DFT results

formula; space group; method; result
O₃Sn₂Zn; Imm2, No. 44; r2SCAN+rVV10; unit cell volume (Z = 2) 205.1 Å³
ordered Nb₀.₅Ta₀.₅Mo₂; Cmm2, No. 35; HSE06 hybrid DFT; unit-cell volume (12 atoms) 193.7 Å³
VMn4Ga3; P4/mmm; r2SCAN meta-GGA; "unit cell volume 113.7 Å³; number of atoms in the cell 8"
SrC2-II; C2/c; r2SCAN meta-GGA; cell volume (12 atoms) 231.1 Å³
AlSH; P1; rev-vdW-DF2; "volume of the unit cell 114.8 Å³; number of formula units Z 2"
copper(II) metavanadate; P2₁/c, No. 14; r2SCAN+U; unit-cell volume (18 atoms) 226.3 Å³
MoRu₃Si₃Ta₂; Amm2, No. 38; r2SCAN meta-GGA; unit-cell volume (18 atoms) 259.1 Å³
Heusler GeLiPd₂; -; vdW-DF2; "volume of the conventional unit cell 249.6 Å³; number of formula units Z 4"
Al₃Au₅; P4/mmm, No. 123; r2SCAN meta-GGA; "unit-cell volume 131.4 Å³; number of formula units Z 1"
Ba₂O₆ReTa; Fm-3m, No. 225; r2SCAN meta-GGA; unit cell volume (40 atoms) 538.8 Å³
AsF₅Fr₂O; I4mm, No. 107; DFT-LDA; conventional cell volume (Z = 2) 354.4 Å³
ordered W₀.₂₅Mo₀.₇₅Te₂; Pm, No. 6; DFT-LDA; "volume of the unit cell 294.6 Å³; number of atoms in the cell 12"
CuLaO₃; R-3c, No. 167; BEEF-vdW; "unit cell volume (hexagonal axes) 361.4 Å³; number of formula units Z 6"
AlAsC₂Hf₄; P-6m2, No. 187; r2SCAN meta-GGA; "unit cell volume 129.1 Å³; number of atoms in the cell 8"
Po₅Tl₂; C2/m, No. 12; r2SCAN+rVV10; unit cell volume (14 atoms) 521.4 Å³
Ba₁₆O₂₃Pt₈Se; Amm2, No. 38; r2SCAN meta-GGA; unit cell volume (96 atoms) 1759 Å³
Ba₂CuSe₃; Pnma, No. 62; r2SCAN meta-GGA; "cell volume 702.2 Å³; number of formula units Z 4"
GaO₁₈Ti₃₆; P3m1, No. 156; DFT-LDA; unit cell volume (Z = 1) 644.6 Å³
Mn2Pd8Pt; C2/m; r2SCAN meta-GGA; "volume of the unit cell 327.6 Å³; number of formula units Z 2; volume per atom 14.89 Å³"
Cl₁₂Np₂Rb₅; P-1, No. 2; r2SCAN+U; unit-cell volume (19 atoms) 623.4 Å³
As₈Cd₃Si₄Zn; C2, No. 5; PET-OMat-S (machine-learned potential); "conventional cell volume 773.8 Å³; number of atoms in the cell 32"
Ni2GeBi; Amm2; GGA-PBE; "unit cell volume 137.9 Å³; number of atoms in the cell 8"
GaInSSe; C2/m, No. 12; rVV10; "cell volume 407.2 Å³; number of formula units Z 4; volume per atom 25.45 Å³"
AgInIrMg; F-43m, No. 216; GGA-PBEsol; "volume of the unit cell 268.4 Å³; number of formula units Z 4; volume per atom 16.78 Å³"
Pt2Ni2GeSi3; Pm; PET-OMat-S (machine-learned potential); "cell volume 113.2 Å³; number of formula units Z 1; volume per atom 14.15 Å³"
half-Heusler BiPtSc; -; r2SCAN meta-GGA; conventional cell volume (12 atoms) 273.0 Å³
cobalt(II) tantalate; P4₂/mnm, No. 136; GGA-PBEsol; unit cell volume (Z = 2) 203.4 Å³
Cu₂FeO₄V; P2₁/m, No. 11; r2SCAN meta-GGA; "cell volume V (Z = 2) 177.9 Å³; volume per atom 11.12 Å³"
silicon hexaboride; Pm-3m, No. 221; SCAN; "conventional cell volume 69.72 Å³; number of atoms in the cell 7"
tetra-auricupride (AuCu); -; DFT-LDA; "cell volume V (Z = 1) 27.74 Å³; volume per atom 13.87 Å³"
Cu₄InNi₂Sn; Imma, No. 74; GGA-PBEsol; "cell volume 424.1 Å³; number of formula units Z 4"
AgAuBr₄; C2/c, No. 15; r2SCAN+rVV10; "cell volume 646.3 Å³; number of formula units Z 4; volume per atom 26.93 Å³"